PBE+U run on AlCu₈Gd₃ (space group P6₃/mmc) finished: conventional cell volume = 404.9 Å³, number of atoms in the cell = 24
DFT-r2SCAN run on Ag₂Pd₆B (space group Fm-3m) finished: conventional cell volume = 530.2 Å³, number of formula units Z = 4
DFT-PBEsol run on anti-CdCl2-type Cs2O (space group R-3m) finished: conventional cell volume (hexagonal axes, Z = 3) = 304.3 Å³
MACE-MPA-0 (machine-learned potential) run on AuCuO4 (space group Amm2) (remark: doubtful: it relaxed to a cell whose proportions differ from the given one's by over 8%) finished: conventional cell volume = 148.0 Å³, number of formula units Z = 2
DFT-r2SCAN run on GaSr₅ (space group P4/mmm) finished: conventional cell volume (6 atoms) = 278.4 Å³
DFT-r2SCAN run on Hf₂SmKO₆ (space group Pmn2₁) finished: conventional cell volume (Z = 2) = 266.0 Å³
MACE-MPA-0 (machine-learned potential) run on CsCl-type indium antimonide finished: conventional cell volume = 54.61 Å³, number of atoms in the cell = 2
DFT-r2SCAN run on SnCs₃F₇ (space group P4/mbm) finished: conventional cell volume (22 atoms) = 465.1 Å³, volume per atom = 21.14 Å³
DFT-HSE06 run on 3R delafossite CuYO₂ finished: conventional cell volume (hexagonal axes, 12 atoms) = 183.8 Å³
SevenNet-0 (machine-learned potential) run on ZnSn₂PbS₄ (space group Pmm2) finished: conventional cell volume = 195.2 Å³, number of formula units Z = 1
SevenNet-0 (machine-learned potential) run on BeLi2F4 (space group I-42m) finished: conventional cell volume = 159.4 Å³, number of atoms in the cell = 14
DFT (LDA) run on ordered YSc₀.₅In₀.₅N₂ (space group R-3m) finished: conventional cell volume (hexagonal axes, 24 atoms) = 305.7 Å³
DFT-r2SCAN run on Eu₅Ge₃ (space group I4/mcm) finished: conventional cell volume = 924.8 Å³, number of atoms in the cell = 32
DFT-PBE run on wurtzite beryllium telluride finished: conventional cell volume (Z = 2) = 89.99 Å³, volume per atom = 22.50 Å³
DFT-r2SCAN run on ordered CdSe₀.₂₅Te₀.₂₅S₀.₅ (space group Amm2) finished: conventional cell volume (16 atoms) = 457.5 Å³
r2SCAN+D3 run on Cu₂BaGeS₄ (space group P3₁21) finished: conventional cell volume = 509.5 Å³, number of formula units Z = 3
DFT-r2SCAN run on HfCr₂InTl₂Se₈ (space group C2/m) finished: conventional cell volume = 765.2 Å³, number of formula units Z = 2
DFT-PBEsol run on Y2Ni2GeSi (space group P-6m2) finished: conventional cell volume = 105.1 Å³, number of formula units Z = 1
r2SCAN+U+rVV10 run on FeCrBr4 (space group Pc) finished: conventional cell volume (Z = 2) = 310.8 Å³
DFT-r2SCAN run on As₄TeO₁₃ (space group Imma) finished: conventional cell volume = 1237 Å³, number of atoms in the cell = 72, volume per atom = 17.18 Å³
DFT-PBEsol run on In₂BaSe₄ (space group I422) finished: conventional cell volume = 423.7 Å³, number of formula units Z = 2, volume per atom = 30.26 Å³
DFT-r2SCAN run on GaMoNbC (space group P-3m1) finished: conventional cell volume = 110.6 Å³, number of atoms in the cell = 8, volume per atom = 13.83 Å³
SevenNet-0 (machine-learned potential) run on InYN₂ (space group P4/mmm) finished: conventional cell volume (Z = 1) = 55.89 Å³
DFT-r2SCAN run on Ba₃KGe₄ (space group P2/m) finished: conventional cell volume (16 atoms) = 524.0 Å³, volume per atom = 32.75 Å³